Calculated properties

With r2SCAN, we obtain for NaAgUS3 in P2_1/m an energy above hull (E_hull) of 21 meV/atom, a cohesive energy of the solid of 4.37 eV atom⁻¹, a theoretical density of 5.37 g/cm^3 and a SOC-corrected formation energy of -1.318 eV atom⁻¹.

With r2SCAN+rVV10, we obtain for C2H10Co2F4N2O6P2 in C2/c an energy above hull (E_hull) of 40 meV/atom, a cohesive energy of the solid of 4.41 eV atom⁻¹ and a theoretical density of 2.55 g/cm^3.

Calculations on AgBiCu2F8 in I422 with r2SCAN yield an energy above hull (E_hull) of 1 meV/atom, a cohesive energy of the solid of 3.65 eV atom⁻¹, a theoretical density of 6.14 g/cm^3 and a SOC-corrected formation energy of -1.936 eV atom⁻¹.

With r2SCAN+rVV10, we obtain for BaB2Se4 in Cc an energy above hull (E_hull) of 0.0 meV/atom, a cohesive energy of the solid of 4.53 eV atom⁻¹ and a theoretical density of 4.67 g/cm^3.

Calculations on Na2LaReN4 in Pmn21 with r2SCAN yield an energy above hull (E_hull) of 0.0 meV/atom, a cohesive energy of the solid of 4.89 eV atom⁻¹, a theoretical density of 5.23 g/cm^3 and a SOC-corrected formation energy of -0.787 eV atom⁻¹.

With r2SCAN+rVV10, we obtain for AgMg2GaTe4 in I-42m an energy above hull (E_hull) of 15 meV/atom, a cohesive energy of the solid of 3.13 eV atom⁻¹, a theoretical density of 4.81 g/cm^3 and a SOC-corrected formation energy of -0.641 eV atom⁻¹.

With r2SCAN+U+rVV10, we obtain for Cs2LiMnBr5 in Cmc2_1 an energy above hull (E_hull) of 50 meV/atom and a theoretical density of 3.93 g/cm^3.

With r2SCAN+U, we obtain for Na2CaVO(PO4)2 in Pnma an energy above hull (E_hull) of 0.0 meV/atom and a theoretical density of 3.29 g/cm^3.

With r2SCAN, we obtain for ZnTeO4 in P2/c an energy above hull (E_hull) of 0.0 meV/atom, a cohesive energy of the solid of 3.77 eV atom⁻¹, a theoretical density of 6.38 g/cm^3 and a SOC-corrected formation energy of -1.240 eV atom⁻¹.

Calculations on LiCoPdO4 in Imma with r2SCAN+U yield an energy above hull (E_hull) of 0.0 meV/atom and a theoretical density of 5.62 g/cm^3.

With r2SCAN, we obtain for NdCuOTe in P4/nmm (remark: 4f levels left out) an energy above hull (E_hull) of 23 meV/atom, a theoretical density of 7.35 g/cm^3 and a SOC-corrected formation energy of -1.977 eV atom⁻¹.

With r2SCAN+rVV10, we obtain for C10H10N8Ni in P-1 an energy above hull (E_hull) of 283 meV/atom, a cohesive energy of the solid of 4.86 eV atom⁻¹ and a theoretical density of 1.68 g/cm^3.

With r2SCAN, we obtain for Ba4Ti11O26 in P1 an energy above hull (E_hull) of 35 meV/atom, a cohesive energy of the solid of 6.61 eV atom⁻¹ and a theoretical density of 4.61 g/cm^3.

With r2SCAN+rVV10, we obtain for K2Zn2BiSb in P-6m2 an energy above hull (E_hull) of 4 meV/atom, a cohesive energy of the solid of 2.19 eV atom⁻¹, a theoretical density of 4.75 g/cm^3 and a SOC-corrected formation energy of -0.419 eV atom⁻¹.

With r2SCAN+U, we obtain for CuMn4O8 in C2/m an energy above hull (E_hull) of 53 meV/atom and a theoretical density of 4.51 g/cm^3.

With r2SCAN+U, we obtain for Na2NiO2 in Cmc2_1 an energy above hull (E_hull) of 0.0 meV/atom and a theoretical density of 3.91 g/cm^3.

Calculations on CuPd3F9 in Cc with r2SCAN+U yield an energy above hull (E_hull) of 140 meV/atom and a theoretical density of 4.84 g/cm^3.

With r2SCAN, we obtain for Zr2ON2 in Cc an energy above hull (E_hull) of 84 meV/atom, a cohesive energy of the solid of 7.08 eV atom⁻¹ and a theoretical density of 5.83 g/cm^3.

With r2SCAN, we obtain for K4ZnW3O12 in P-1 an energy above hull (E_hull) of 7 meV/atom, a cohesive energy of the solid of 5.45 eV atom⁻¹, a theoretical density of 4.53 g/cm^3 and a SOC-corrected formation energy of -2.297 eV atom⁻¹.

With r2SCAN+rVV10, we obtain for CuPO3 in Pbcm an energy above hull (E_hull) of 154 meV/atom, a cohesive energy of the solid of 4.90 eV atom⁻¹ and a theoretical density of 3.74 g/cm^3.

Calculations on Ce7BBr12 in R-3 with r2SCAN+U yield an energy above hull (E_hull) of 0.0 meV/atom and a theoretical density of 4.71 g/cm^3.

With r2SCAN+U, we obtain for CsSrCrF6 in Imma an energy above hull (E_hull) of 18 meV/atom and a theoretical density of 4.08 g/cm^3.

With r2SCAN, we obtain for BiNbO4 in Cmc21 an energy above hull (E_hull) of 25 meV/atom, a cohesive energy of the solid of 5.63 eV atom⁻¹, a theoretical density of 7.28 g/cm^3 and a SOC-corrected formation energy of -2.197 eV atom⁻¹. In experiments on BiNbO4 (phase not stated), the density is 7.297 g/cm³ (from XRD lattice parameters).

Calculations on C13H12Cl2O6Zn in P-1 with r2SCAN+rVV10 yield an energy above hull (E_hull) of 298 meV/atom, a cohesive energy of the solid of 4.80 eV atom⁻¹ and a theoretical density of 1.85 g/cm^3.

Calculations on BaCuF5 in C2/m with r2SCAN yield an energy above hull (E_hull) of 25 meV/atom, a cohesive energy of the solid of 4.26 eV atom⁻¹ and a theoretical density of 5.17 g/cm^3.

Calculations on Mg2ScCr3Se8 in R-3m with r2SCAN yield an energy above hull (E_hull) of 21 meV/atom, a cohesive energy of the solid of 3.94 eV atom⁻¹ and a theoretical density of 4.60 g/cm^3.

Calculations on Sr3GeAs4 in Pnma with r2SCAN+rVV10 yield an energy above hull (E_hull) of 66 meV/atom, a cohesive energy of the solid of 3.75 eV atom⁻¹ and a theoretical density of 4.85 g/cm^3.

With r2SCAN+rVV10, we obtain for Na3Ag5Br8 in R-3m an energy above hull (E_hull) of 13 meV/atom, a cohesive energy of the solid of 2.88 eV atom⁻¹ and a theoretical density of 5.33 g/cm^3.

Calculations on Rb2Pt(SeO3)2 in C2/m with r2SCAN+rVV10 yield an energy above hull (E_hull) of 101 meV/atom, a cohesive energy of the solid of 3.90 eV atom⁻¹, a theoretical density of 5.13 g/cm^3 and a SOC-corrected formation energy of -1.148 eV atom⁻¹.

With r2SCAN, we obtain for KPdU2S4 in Cmcm an energy above hull (E_hull) of 15 meV/atom, a cohesive energy of the solid of 5.08 eV atom⁻¹, a theoretical density of 6.54 g/cm^3 and a SOC-corrected formation energy of -1.607 eV atom⁻¹.

Calculations on Rb3CeF7 in Cm with r2SCAN yield an energy above hull (E_hull) of 6 meV/atom, a cohesive energy of the solid of 4.62 eV atom⁻¹ and a theoretical density of 3.75 g/cm^3.

Calculations on CsBiGeS4 in P2_1/c with r2SCAN+rVV10 yield an energy above hull (E_hull) of 0.0 meV/atom, a cohesive energy of the solid of 3.61 eV atom⁻¹, a theoretical density of 4.55 g/cm^3 and a SOC-corrected formation energy of -0.745 eV atom⁻¹. In the lab, CsBiGeS4 (monoclinic) shows a density of 4.482 g/cm³ (153 K, calculated from X-ray cell).